Simulation summary

Formula; Space group; Functional; Result
Al3Zn4Sc2; #64; r²SCAN; "unscreened Drude ħω_p 3.96 eV; minimum unscreened ħω_p over polarizations 3.01 eV; energy of the lowest plasmon mode 14.01 eV; plasmonic quality factor −ε1/ε2 at 633 nm 0.20; solar absorptance αs (opaque) 36 %; visible light transmittance of a 10 nm film 21 %"
Co2NiSe6; #12; r2SCAN+rVV10; "unscreened Drude ħω_p 2.97 eV; minimum unscreened ħω_p over polarizations 1.91 eV; energy of the lowest plasmon mode 21.00 eV; solar absorptance αs (opaque) 49 %; visible light transmittance of a 10 nm film 27 %; hyperbolic window width 0.00 eV"
AlAuBa2; #160; r2SCAN+rVV10; "unscreened Drude ħω_p 2.73 eV; minimum unscreened ħω_p over polarizations 1.92 eV; energy of the lowest plasmon mode 7.52 eV; plasmonic quality factor −ε1/ε2 at 633 nm 0.98; solar absorptance αs (opaque) 42 %; visible light transmittance of a 10 nm film 52 %"
BaPtBiSb; Cmcm; r2SCAN+rVV10; "unscreened Drude ħω_p 3.81 eV; minimum unscreened ħω_p over polarizations 2.47 eV; energy of the lowest plasmon mode 11.23 eV; plasmonic quality factor −ε1/ε2 at 633 nm 0.01; solar absorptance αs (opaque) 46 %; visible light transmittance of a 10 nm film 37 %"
SnZnAg2; #123; r²SCAN; "unscreened Drude ħω_p 8.48 eV; minimum unscreened ħω_p over polarizations 8.26 eV; energy of the lowest plasmon mode 10.84 eV; plasmonic quality factor −ε1/ε2 at 633 nm 0.96; solar absorptance αs (opaque) 21 %; visible light transmittance of a 10 nm film 22 %"
BiIn5; #155; r²SCAN; "unscreened Drude ħω_p 7.18 eV; minimum unscreened ħω_p over polarizations 5.83 eV; energy of the lowest plasmon mode 11.10 eV; plasmonic quality factor −ε1/ε2 at 633 nm 1.7; solar absorptance αs (opaque) 15 %; visible light transmittance of a 10 nm film 13 %"
Ni2Hf6N; #12; r²SCAN; "unscreened Drude ħω_p 2.71 eV; minimum unscreened ħω_p over polarizations 1.88 eV; energy of the lowest plasmon mode 17.41 eV; plasmonic quality factor −ε1/ε2 at 633 nm 0.08; solar absorptance αs (opaque) 44 %; visible light transmittance of a 10 nm film 26 %"
Y6Zn2In; Immm; r²SCAN; "unscreened Drude ħω_p 1.58 eV; minimum unscreened ħω_p over polarizations 1.26 eV; energy of the lowest plasmon mode 12.41 eV; plasmonic quality factor −ε1/ε2 at 633 nm 0.46; solar absorptance αs (opaque) 43 %; visible light transmittance of a 10 nm film 37 %"
Ti6CO3N2; #12; r²SCAN; "unscreened Drude ħω_p 5.90 eV; minimum unscreened ħω_p over polarizations 2.85 eV; energy of the lowest plasmon mode 12.61 eV; plasmonic quality factor −ε1/ε2 at 633 nm 0.35; solar absorptance αs (opaque) 32 %; visible light transmittance of a 10 nm film 29 %"
CaLa3S4; Cmmm; r²SCAN; "unscreened Drude ħω_p 4.06 eV; minimum unscreened ħω_p over polarizations 3.84 eV; energy of the lowest plasmon mode 11.63 eV; plasmonic quality factor −ε1/ε2 at 633 nm 0.33; solar absorptance αs (opaque) 46 %; visible light transmittance of a 10 nm film 76 %"
ZnSr2Ge3; #69; r²SCAN; "unscreened Drude ħω_p 3.61 eV; minimum unscreened ħω_p over polarizations 1.82 eV; energy of the lowest plasmon mode 12.71 eV; solar absorptance αs (opaque) 55 %; visible light transmittance of a 10 nm film 34 %; hyperbolic window width 0.00 eV"
LaY2P; R-3m; r2SCAN+rVV10; "unscreened Drude ħω_p 2.04 eV; minimum unscreened ħω_p over polarizations 1.44 eV; energy of the lowest plasmon mode 12.61 eV; plasmonic quality factor −ε1/ε2 at 633 nm 0.25; solar absorptance αs (opaque) 48 %; visible light transmittance of a 10 nm film 42 %"
SnAlPd2La; #129; r²SCAN; "unscreened Drude ħω_p 4.28 eV; minimum unscreened ħω_p over polarizations 2.43 eV; energy of the lowest plasmon mode 12.42 eV; plasmonic quality factor −ε1/ε2 at 633 nm 0.82; solar absorptance αs (opaque) 37 %; visible light transmittance of a 10 nm film 40 %"
Ta4Ru5Ga; P4/mmm; r²SCAN; "unscreened Drude ħω_p 4.04 eV; minimum unscreened ħω_p over polarizations 1.57 eV; energy of the lowest plasmon mode 16.54 eV; solar absorptance αs (opaque) 44 %; visible light transmittance of a 10 nm film 18 %; hyperbolic window width 0.17 eV"
Ni2YSi2; #139; r²SCAN; "unscreened Drude ħω_p 5.11 eV; minimum unscreened ħω_p over polarizations 4.64 eV; energy of the lowest plasmon mode 16.80 eV; plasmonic quality factor −ε1/ε2 at 633 nm 0.13; solar absorptance αs (opaque) 42 %; visible light transmittance of a 10 nm film 43 %"
NiFe3N; #221; r²SCAN; "unscreened Drude ħω_p 3.68 eV; energy of the lowest plasmon mode 12.93 eV; solar absorptance αs (opaque) 47 %; visible light transmittance of a 10 nm film 26 %; ⟨ε2^inter⟩ (800–2500 nm) 29"